{"formula": "LuTlTe2", "sg": "R-3m", "xc": "HSE06 + SOC", "undoped conductivity σ along lattice vector a divided by scattering time τ at 600 K [×10¹⁸ per Ω m s]": 0.0034, "undoped conductivity σ along lattice vector a divided by scattering time τ at 900 K [×10¹⁸ per Ω m s]": 0.075, "intrinsic σ/τ along c at 600 K [×10¹⁸ per Ω m s]": 0.0038, "intrinsic σ/τ along c at 900 K [×10¹⁸ per Ω m s]": 0.084}
{"formula": "Co3VSc2", "sg": "R-3m", "xc": "DFT (r2SCAN)", "real relative permittivity (n² − k²) at 633 nm": 3.2, "imaginary part of the dielectric function at 633 nm": 26}
{"formula": "RhCoBaAs2", "sg": "I-4m2", "xc": "DFT (r2SCAN)", "As quadrupolar coupling constant CQ (absolute value) [MHz]": 3.15, "highest-frequency As NQR line [MHz]": 1.58}
{"formula": "WAlO4", "sg": "C2/m", "case": "-1.2% biaxial strain in the (001) plane", "xc": "MACE-MPA-0+D3(BJ) (machine-learned potential)", "remark": "doubtful", "E_strain [meV/atom]": 2.291, "avg. in-plane stress (+ = tension) [GPa]": -2.924}
{"formula": "(201) In4Hg3S surface", "sg": "Cmmm", "xc": "r²SCAN+rVV10", "E_vac − EF [eV]": 4.0}
{"formula": "Na3DyCl6", "sg": "P21/c", "case": "Cl vacancy, site 4e at 0.25 0.69 0.42, in the growth that favours it most", "xc": "r²SCAN+rVV10 with HSE06 band edges", "E_form (EF at midgap) [eV]": -0.33}
{"formula": "Mn2SrP2", "sg": "P-3m1", "case": "on the lattice of CaMn2P2", "xc": "DFT (r2SCAN)", "remark": "doubtful", "lowest optical phonon frequency at Γ (imaginary shown as negative) [cm^-1]": 140.1}
{"formula": "(001) Nb2TiB4 surface", "sg": "Immm", "xc": "DFT (r2SCAN)", "specific surface energy [J/m^2]": 3.5}